tetragonal Sr2Cu3AgP4 in #115 | r2SCAN | formation energy per atom -0.6 eV/atom
Sn6As2TeS3 in C2/m | r2SCAN+rVV10 | occupied S 3p band center relative to the Fermi level -3.69 eV
RbMoBr3Cl3 in Cm | r2SCAN+U+rVV10 | energy above the convex hull 127 meV atom⁻¹ | D_calc 3.46 g cm⁻³
orthorhombic SrIBr in #62 | r2SCAN | highest Γ-point phonon frequency of the simulation cell 134.6 cm^-1
tetragonal Cd2SiS4 in #82, carriers: both | a model fitted to full electron-phonon transport (PBEsol, on bands fitted to HSE06's, with spin-orbit coupling) | peak directionally averaged thermoelectric power factor for holes, predicted by a model fit to full matrix elements 6.0 μW/(cm K²)
tetragonal RuCo4Ni2 in #107, (100) face, film thickness 6.3 Å | rVV10 (remark: doubtful: it includes the strain energy of another functional's geometry) | E_surf 2.6 J m⁻²
triclinic CuU3O10 in #2, temperature: 600 K | r2SCAN | upper cut-off frequency enclosing 50% of the integrated spectral thermal conductivity κ(ω) 48 cm^-1 | upper cut-off frequency enclosing 90% of the integrated spectral thermal conductivity κ(ω) 332 cm^-1
Ta2WMo2O14 in P1, (001) surface | band alignment in G0W0 (on r2SCAN's bands) | surface G0W0 ionization potential 9.92 eV | EA (G0W0, most stable surface) 5.72 eV